First-principles data

Compound	Symmetry	Functional	Wulff-averaged surface energy from slabs optimized by a machine learning interatomic potential without DFT relaxation [J m-2]	Surface area share of the dominant form in the equilibrium morphology (slabs relaxed by ML potential, not DFT) [%]	Flatness of the Wulff polyhedron based on surface slabs relaxed only with a machine-learned force field	Elongation of the equilibrium crystal shape from slabs relaxed with a machine-learned potential rather than DFT	Equilibrium morphology sphericity (slabs optimised by ML potential, not by DFT)
AlHg₂AgO₄	P2/c, monoclinic	a learned potential, on slabs that it relaxed and DFT didn't	0.56	47	1.04	1.57	0.88
GdScS3	Pnma	a learned potential, on slabs that it relaxed and DFT didn't	0.80	32	1.72	1.07	0.87
Ti₃Ba₃O₈	C2/m, monoclinic	a learned potential, on slabs that it relaxed and DFT didn't	1.114	12	1.1	1.02	0.97